Calculated properties

Task: estimate the r²SCAN result for Ti4AsTe5 (space group No. 12).
Answer: stiffness coefficient c44 36.8 GPa, stiffness coefficient c55 31.4 GPa, stiffness coefficient c66 34.7 GPa, stiffness coefficient c15 5.5 GPa, stiffness coefficient c25 -6.1 GPa and stiffness coefficient c35 -7.4 GPa

Task: estimate the r²SCAN result for AuZn6Ga (space group P-1).
Answer: width of the energy range where the principal components of Re ε differ in sign 0.00 eV and average interband dielectric loss factor ε″ over the 800–2500 nm band 41

Task: estimate the r²SCAN+U result for the (110) surface of Ca6MoO8 (space group I4/mmm) (ending in O over Ca4O2, from the bulk band edges).
Answer: valence band maximum below the vacuum level 3.05 eV

Q: What does r²SCAN give for Sn2CuY (space group No. 129)?
A: The imaginary dielectric function ε2 (interband only) at 3 eV is 14 and the imaginary dielectric function ε2 (interband only) at 5 eV is 7.3.

Task: estimate the r²SCAN result for RuNi2U (space group No. 123).
Answer: absorption cross section per particle volume (C_abs/V) for a small sphere immersed in water, 400 to 700 nm 6.0 μm²/μm³ and absorption cross section per particle volume (C_abs/V) for a small sphere immersed in water, 700 to 1350 nm 2.8 μm²/μm³

Q: What does HSE06 give for Ti on the Nb site in NbMg2LaN4 (space group No. 31)?
A: The (+3/+2) CTL above the VBM is 0.37 eV, the (+3/+2) CTL below the CBM is 3.14 eV, the (0/−1) CTL above the VBM is 0.69 eV and the (0/−1) CTL below the CBM is 2.81 eV.

Task: estimate the r²SCAN result for MgLa2Si3 (space group No. 69).
Answer: reflectance dip wavelength 500 nm and reflectance at the dip 40 %

Q: What does r²SCAN give for La2YNi2 (space group Cmmm)?
A: The Ni–Ni nearest-neighbor distance is 2.59 angstrom, the NN La–Ni separation is 2.89 angstrom and the NN Y–Ni separation is 2.89 angstrom.

Task: estimate the r²SCAN+D4 result for In2GaAl2As5 (space group Imm2).
Answer: calculated lowest direct bandgap 1.108 eV

Q: What does r²SCAN give for Ni2SrP2 (space group No. 139)?
A: The bulk resistivity at room temperature is 30.7 uOhm cm.

Q: What does MACE-MPA-0 (machine-learned potential) give for AuMg2As (space group No. 225)?
A: The formation enthalpy is -0.40 eV per atom.

Q: What does MACE-MPA-0 (machine-learned potential) give for AlTiCeLaO6 (space group No. 146)?
A: The V/N is 11.6 A^3/atom.